Mo2Co5Ir (Amm2, No. 38) by DFT (r2SCAN) -> shear modulus μ 127 GPa, E-modulus 324 GPa, Poisson ratio (ν) 0.27, calculated density 11.6 g cm⁻³, bulk modulus 237 GPa, A^U 0.14
SrCaBi (P4/nmm, No. 129) by hybrid DFT (HSE06) -> calculated E_gap 0.00 eV
Ti6Rh2Al (C2/m) by DFT (r2SCAN) -> 3d orbital population per Ti atom (occupied states) 2.9, normalized first moment of the occupied Ti 3d projected density of states about EF -1.42 eV, 4d orbital population per Rh atom (occupied states) 8.3, normalized first moment of the occupied Rh 4d projected density of states about EF -3.28 eV, 3p orbital population per Al atom (occupied states) 2.5, normalized first moment of the occupied Al 3p projected density of states about EF -2.96 eV
In8Sn3 (C2/m, No. 12) by DFT (r2SCAN) -> E_f 0.06 eV/atom
film of GdTaO4(001) on Cu2ZnSnS4(001), coincidence cell 3 by r2SCAN+rVV10 with HSE06 band edges (remark: 4f levels left out) -> VBO (GdTaO4 relative to Cu2ZnSnS4) -3.09 eV, CBO (GdTaO4 relative to Cu2ZnSnS4) 1.18 eV
La2MgPdO6 (P2_1/c, No. 14) by DFT (r2SCAN) -> electron mass parallel to the b-axis 1.8 m_e, electron effective mass perpendicular to the ab plane 1.9 m_e, effective electron mass in the a direction 2.2 m_e
MoPd3Te2Se6 (P1) by DFT (PBEsol) -> E_f -0.30 eV/atom
a-Si0.63La0.37O0.558N0.838 by r2SCAN+rVV10 (remark: a learned potential made the glass; this method failed its lab check; its conductivities tend to be low) -> kAF (T = 600 K) 0.891 W/(m K)